Calculated properties

We ran r2SCAN shifted to the HSE06 gap on Ti3PbBa4O12 in Im-3m, no. 229 and found that its direct absorption onset at α = 10 μm⁻¹ is 4.17 eV, its optical absorption coefficient for vertical transitions at a wavelength of 589 nm is 0.00 per μm and its ideal solar conversion efficiency of a 0.5 micron thick PV cell without phonon-assisted absorption is 1.6 %.

We ran r2SCAN with HSE06 band edges on crystalline Os3Zn on amorphous ZrO2 with 4.5 O/nm² between them (remark: a learned potential made the glass; doubtful) and found that its p-SBH is 2.977 eV.

When Au2Li2RbSb2 in R-3m, no. 166 is calculated with r2SCAN+rVV10, the EFG asymmetry (Sb) is 0.00, the size of the Sb NMR quadrupolar coupling C_Q is 346 MHz and the highest pure quadrupole resonance frequency of antimony is 104 MHz.

When Al4PAs2Sb in P-42m, no. 111 (+1.2% uniaxial strain along [110]) is calculated with PET-OMat-S (machine-learned potential), the total energy per atom referenced to zero strain is 0.948 meV per atom and the longitudinal stress in uniaxial tension (+) or compression (−) is 1.071 GPa.

When a random alloy of Pb0.756Mg0.244Se in Fm-3m is calculated with HSE, the calculated electronic band gap E_g with SOC included is 0.97 eV.

We ran r²SCAN on Ir3Sc in Pm-3m, no. 221 (on the lattice of VIr3) and found that its density of electronic states g(E) within roughly 0.2 eV on either side of the Fermi level is 0.898 states/eV per atom and its Fermi-surface average of v_F is 4.483 10⁵ m/s.

We ran r2SCAN+rVV10 on CdCa3Se4 in P4/mmm, no. 123 and found that its distance to the convex hull is 33 meV per atom, its cohesive energy E_c is 4.25 eV atom⁻¹ and its ρ is 4.55 g/cc.

When LaCrP2O8 in P-3, no. 147 is calculated with r2SCAN+U, the root-mean-square displacement of lanthanum along the c axis at 298 K is 0.067 Å, the root mean square atomic displacement (La, ⊥ c, 298 K) is 0.112 Å, the root-mean-square displacement of chromium along the c axis at 298 K is 0.062 Å, the root mean square atomic displacement (Cr, ⊥ c, 298 K) is 0.061 Å, the root-mean-square displacement of phosphorus along the c axis at 298 K is 0.068 Å and the root mean square atomic displacement (P, ⊥ c, 298 K) is 0.064 Å.

We ran r2SCAN+rVV10 on GaBeSiP3 in P222_1, no. 17 and found that its enthalpy of formation is -0.46 eV atom⁻¹.

When the NbOBr2 bilayer is calculated with r2SCAN+rVV10, the interfacial work of separation is 0.229 J m-2, the interfacial shear stiffness is 19.8 GPa/nm and the interlayer gap d_gap (nucleus to nucleus) is 2.558 Å.

We ran r²SCAN on Ba2SrGa2Si2 in Immm and found that its CIE L* is 70, its CIE 1976 a* coordinate is 4, its yellowness (b*) is -5 and its CIELAB chroma is 6.

We ran r²SCAN on the complex formed by Al at the Hf position and F at the O position (Al_{Hf}–F_{O}) in ferroelectric orthorhombic hafnium oxide and found that its pair binding energy (isolated defects minus complex) for (Al_{Hf}-F_{O})[1+] formed from Al_{Hf}[0] + F_{O}[1+] is 0.22 eV, its pair binding energy (isolated defects minus complex) for (Al_{Hf}-F_{O})[0] formed from Al_{Hf}[1-] + F_{O}[1+] is 0.56 eV and its pair binding energy (isolated defects minus complex) for (Al_{Hf}-F_{O})[2-] formed from Al_{Hf}[1-] + F_{O}[1-] is 0.48 eV.